Simulation summary

Crystal	Symmetry	Case	Method	Result
cubic MnGa2O4	Fd-3m	-	r2SCAN+U	average linear thermal expansion coefficient at 300 K 6.7 ×10⁻⁶ K⁻¹; mean coefficient of linear thermal expansion from 300 to 1000 K 8.2 ×10⁻⁶ K⁻¹; mean linear CTE at 300 K (full QHA) 6.8 ×10⁻⁶ K⁻¹; thermodynamic Gruneisen parameter (300 K) 1.24; thermal pressure slope αV·KT at 300 K 3.6 MPa/K; zero-point lattice expansion ΔV/V 0.76 % of volume
SrNi2TeO6	R3	-	r2SCAN+U	mean atoms-in-molecules (AIM) basin volume for Sr 15.2 Å^3; mean atoms-in-molecules (AIM) basin volume for Ni 9.6 Å^3; mean atoms-in-molecules (AIM) basin volume for Te 8.6 Å^3; mean atoms-in-molecules (AIM) basin volume for O 12.5 Å^3
tetragonal Ca2Zn11CuGe4	I4/mmm	-	DFT-PBEsol	heat of formation -0.2 eV per atom
monoclinic Pd8Si2P	C2/m	-	DFT (r2SCAN)	rigidity modulus 41.3 GPa; Young's modulus (Y) 115 GPa; transverse contraction ratio 0.39; crystal density 9.87 g/cm³; bulk modulus (K) 177 GPa; AU 1.3
monoclinic AsSeCl	C2/m	at 2 GPa	PET-MAD-S 1.6+D3(BJ) (machine-learned potential)	lowest q = 0 optical phonon frequency ν_opt (minus sign if imaginary) 62.80 cm-1
cubic Ca2NF	Fd-3m	electrons as charge carriers	HSE06 + spin-orbit coupling	max. power factor/τ (Seebeck magnitude ≥ 100 μV/K, T = 900 K) 14 ×10¹⁰ W/(m K² s)
La3AgO	Cmcm	-	r2SCAN+rVV10	mean atoms-in-molecules (AIM) basin volume for La 26.7 Å^3; mean atoms-in-molecules (AIM) basin volume for Ag 33.1 Å^3; mean atoms-in-molecules (AIM) basin volume for O 13.2 Å^3
rhombohedral TlBiTe2	R-3m	-	DFT (r2SCAN)	net magnetic moment μ 0.0 Bohr magnetons per atom